Computed values

[HSE06 hybrid DFT] ScPt2Ba3O9 [P-3m1, #164]: theoretical bandgap energy = 0.00 eV
[PET-MAD-S 1.6 (machine-learned potential)] Ga2SeTe2 [Imm2, #44]: Hill-averaged shear modulus GH = 18.25 GPa, VRH Young's modulus = 44.44 GPa, polycrystalline Poisson's ratio ν (Hill average) = 0.217, longitudinal sound speed in the polycrystalline material = 3.103 km s⁻¹, transverse wave speed cT in a polycrystalline solid = 1.865 km s⁻¹, Debye temperature derived from elastic moduli = 197.7 K
[r2SCAN meta-GGA] RhTi3Hf2 [R-3m, #166]: theoretical band gap including spin-orbit coupling = 0.00 eV
[HSE06 hybrid DFT] Sr2AgCuS4 [C2/m] (remark: without LO-TO splitting): ω_max(Γ) = 318 cm^-1
[r2SCAN meta-GGA] SnFeLa4 [P-1, #2]: electric field gradient Vzz at Fe = 1.13 ×10²¹ V/m², quadrupole asymmetry parameter for iron = 0.88, electric field gradient Vzz at Sn = 7.22 ×10²¹ V/m², quadrupole asymmetry parameter for tin = 0.87
[HSE06 hybrid DFT] PdCa2Na3O6 [C2/m, #12]: largest sphere-integrated Pd moment magnitude = 0.40 μ_B, largest sphere-integrated O moment magnitude = 0.17 μ_B
[HSE06 hybrid DFT] IrPdCs2O4 [Amm2, #38]: theoretical bandgap energy = 2.57 eV
[DFT (PBEsol)] CsCl-type cobalt monosilicide, under uniaxial strain of +1% in the [001] direction: density = 6.936 g/cc, nearest-neighbor distance averaged over all atoms = 2.383 Å, shortest Si–neighbor distance in the first coordination shell = 2.383 Å, distance from Si to its farthest first-shell neighbor = 2.383 Å, average lateral strain = -0.601 % [experimental value: unstrained CoSi (cubic, P213): density 6.65 g/cm³]